Calculated properties

r²SCAN with HSE06 band edges gives Nb at the Hf position (Nb_Hf) in m-HfO2 a free-to-bound emission linewidth at room temperature (hole capture in charge state 0) of 0.60 eV.

r²SCAN with HSE06 band edges predicts that interstitial O (O_i) in cubic Lu3Ga5O12 (#230) has a free-to-bound emission linewidth at room temperature (hole capture in charge state -2) of 0.68 eV.

r²SCAN+rVV10 with HSE06 band edges predicts that F at the Se position (F_Se) in orthorhombic Rb2CuTaSe4 (#70) has a free-to-bound emission linewidth at room temperature (hole capture in charge state 0) of 0.43 eV.

r²SCAN with HSE06 band edges predicts that Cr at the Zn position (Cr_Zn) in orthorhombic ZnGeN2 has a PL band width W(300 K) for electron capture by the +2 state of 0.54 eV.